Calculated properties

crystal, space group, system, functional, result
rhombohedral Se₂Zr, R3̄m, keeping the ZrS₂ lattice, r²SCAN+D3(BJ), "mean nearest-neighbour distance 2.651 angstrom; ⟨d_NN⟩ (Se site, 3-fold coordination) 2.651 angstrom"
rhombohedral AuIrS₂, R3̄m, "uniaxial [0001] strain of +2%, laterally clamped", HSE06, mean nearest-neighbour distance 2.353 angstrom; minimum first-shell distance around Au 2.344 angstrom; largest Au–ligand distance in the first coordination shell 2.344 angstrom